Simulation summary

vdW-DF-cx run on CaBi12BeTe21 in R3 finished: total magnetic moment per formula unit = 0.00 μB
optB86b-vdW run on Tl2PbS2 in R-3m finished: total magnetic moment per formula unit = 0.00 μB
r2SCAN run on MgNi6As4 in P-6m2 finished: total magnetic moment per formula unit = 0.00 μB
r2SCAN run on ScNi2Si2 in I4/mmm finished: total magnetic moment per formula unit = 0.00 μB
r2SCAN run on β-Mo2N finished: total magnetic moment per formula unit = 0.00 μB
r2SCAN run on Mn2Os2O9 in Fdd2 finished: total magnetic moment per formula unit = 0.00 μB
TASK run on CaMnSb2 in P4/nmm finished: total magnetic moment per formula unit = 0.00 μB
r2SCAN run on MgO in P3m1 finished: total magnetic moment per formula unit = 0.00 μB